| crystal | space group | functional | result |
|---|---|---|---|
| rock-salt gallium antimonide | - | PET-OMat-S (machine-learned potential) | volume of the unit cell (8 atoms) 193.0 Å³ |
| W2Mo2STe7 | Pm | rev-vdW-DF2 | unit cell volume 295.0 Å³; number of formula units Z 1 |
| MnTe (manganese(II) telluride) | R-3m | r2SCAN+rVV10 | conventional cell volume (hexagonal axes) 146.0 Å³; number of atoms in the cell 6 |
| Bi2Si3O9 | P63/m | r2SCAN+D3(BJ) | unit cell volume (Z = 2) 378.6 Å³ |
| Hf2Rh5P | Pbam | r2SCAN meta-GGA | unit cell volume 236.3 Å³; number of formula units Z 2; volume per atom 14.77 Å³ |
| HfMnO3 | R-3c | r2SCAN+U | conventional cell volume (hexagonal axes) 365.4 Å³; number of atoms in the cell 30 |
| Al4AsPTe3 | P-6m2 | DFT (PBE) | unit-cell volume 240.6 Å³; number of formula units Z 1 |
| WScB3 | Cmcm | r2SCAN meta-GGA | unit cell volume (20 atoms) 198.6 Å³; volume per atom 9.930 Å³ |
| LiNdMg2 | Fm-3m | r2SCAN meta-GGA | conventional cell volume (Z = 4) 405.6 Å³ |
| NiFeTa3 | Cmme | r2SCAN meta-GGA | cell volume (40 atoms) 611.1 Å³; volume per atom 15.28 Å³ |
| Ruddlesden-Popper ZrSr2O4 | I4/mmm | CHGNet 0.3.0 (machine-learned potential) | unit cell volume 224.2 Å³; number of formula units Z 2; volume per atom 16.02 Å³ |
| B6P5N | P31m | DFT (PBE) | volume of the conventional unit cell (12 atoms) 128.0 Å³ |
| B20 RuGe | P213 | MACE-MPA-0 (machine-learned potential) | unit-cell volume 117.0 Å³; number of formula units Z 4 |
| Be3CaKF9 | P-6c2 | r2SCAN0 | unit-cell volume (Z = 2) 392.6 Å³; volume per atom 14.02 Å³ |
| CuSrSeF | P4/nmm | r2SCAN meta-GGA | volume of the unit cell (Z = 2) 145.1 Å³ |
| NbBiCa2O6 | C2/m | DFT-LDA | cell volume V (20 atoms) 270.2 Å³ |
| monoclinic samarium molybdate | - | HSE06 hybrid DFT | cell volume 969.0 Å³; number of atoms in the cell 68 |
| Zn4SSeTe2 | I-42m | DFT-LDA | cell volume V 378.0 Å³; number of formula units Z 2 |
| Sn2WSiO8 | R3m | WC | unit cell volume (hexagonal axes, 36 atoms) 981.3 Å³ |
| CuAu5 | P4/mmm | EAM (force field) | volume of the conventional unit cell (Z = 1) 95.33 Å³ |
| SnP (tin monophosphide) | I4mm | PET-MAD-S 1.6 (machine-learned potential) | volume of the conventional unit cell 89.46 Å³; number of formula units Z 2 |
| ordered Ge0.5Si0.5O2 | P-6m2 | DFT (PBEsol) | volume of the unit cell 232.0 Å³; number of atoms in the cell 12 |
| Sc5MnPd4 | P4/mmm | SevenNet-l3i5 (machine-learned potential) | volume of the unit cell 178.8 Å³; number of formula units Z 1 |
| RbAgGe2S5 | P2221 | r2SCAN meta-GGA | unit cell volume (18 atoms) 438.5 Å³; volume per atom 24.36 Å³ |